Calculated properties

## HgMgS2 (Cm, no. 8), mobile electrons
HSE06+SOC results
peak relaxation-time-normalized power factor at 300 K: 1.8 ×10¹⁰ W/(m K² s)
peak relaxation-time-normalized power factor at 600 K: 5.0 ×10¹⁰ W/(m K² s)
peak relaxation-time-normalized power factor at 900 K: 9.0 ×10¹⁰ W/(m K² s)

## In2Tl2Se3 (P21/c, no. 14)
HSE06+D3 results
E_form: -0.50 eV per atom

## WYN3 (R3c, no. 161), positive charge carriers (holes)
r2SCAN+SOC results
thermopower at 900 K for a doping level of 1e+18 cm⁻³: 828 μV/K
thermopower at 900 K for a doping level of 1e+19 cm⁻³: 630 μV/K
thermopower at 900 K for a doping level of 1e+20 cm⁻³: 432 μV/K
thermopower at 900 K for a doping level of 1e+21 cm⁻³: 238 μV/K

## AlSc3N4 (Pm-3m, no. 221), at p = 5 GPa
QSGW results
calculated direct band gap: 1.474 eV

## Pt3Ta (Pmmn, no. 59)
OFR2 results
E_form: -0.73 eV per atom

## FeCH3PO3·H2O (P21)
r2SCAN+rVV10 results
remark: without LO-TO splitting
top zone-centre optical mode: 3647 1/cm

## WMoS6 (P4mm, no. 99)
DFT (PBEsol) results
E_form: -0.06 eV per atom

## UTl2NaCl6 (C2/m, no. 12)
r2SCAN+U results
Cl 3p electron count per atom (filled states): 5.5
occupied Cl 3p band centre relative to the VBM: -4.13 eV

## ZnHg2SnTe4 (R3m, no. 160)
PBE0 results
calculated band gap E_g: 1.37 eV

## HgAgCsCl4 (P21/m, no. 11)
r2SCAN+rVV10 results
electric field gradient V_zz at Cs: -2.27 ×10²¹ V/m²
Cs-site field-gradient asymmetry parameter: 0.70
size of the Cs NMR quadrupolar coupling C_Q: 0.188 MHz
highest NQR transition frequency for Cs: 0.038 MHz
electric field gradient V_zz at Ag: 4.77 ×10²¹ V/m²

## K2Sb4O11 (C2/m, no. 12)
r2SCAN meta-GGA results
K a-axis RMS displacement at 298 K: 0.182 angstrom
b-axis RMS displacement of K at 298 K: 0.307 angstrom
r.m.s. amplitude of thermal vibration of K along the c-axis at T = 298 K: 0.203 angstrom
Sb a-axis RMS displacement at 298 K: 0.066 angstrom
b-axis RMS displacement of Sb at 298 K: 0.070 angstrom
r.m.s. amplitude of thermal vibration of Sb along the c-axis at T = 298 K: 0.068 angstrom

## Fr2AgBiBr6 (Fm-3m)
r2SCAN shifted to the HSE06 gap+SOC results
static refractive index n(0): 2.25
electronic dielectric constant: 5.04
real part of the complex refractive index at 589 nm: 2.60
direct absorption onset at α = 1 μm⁻¹: 2.44 eV
calculated blueshift of the absorption onset from the bandgap: 0.63 eV
direct absorption onset at α = 10 μm⁻¹: 2.54 eV